[r2SCAN+U] rutile FeF2 in P42/mnm: net magnetic moment μ = 0.00 μB per atom; vs measured: FeF2 (amorphous): saturation moment per atom 1.3 μB (film, approximate; saturated at high field, below 21 K, magnetization)
[r2SCAN+U] NiZrF6 in R-3: net magnetic moment μ = 0.00 μB per atom
[r²SCAN] CrRh2Ir5 in I4/mmm: net magnetic moment μ = 0.12 μB per atom
[r²SCAN] HfZr2 in P6_3/mmc: net magnetic moment μ = 0.00 μB per atom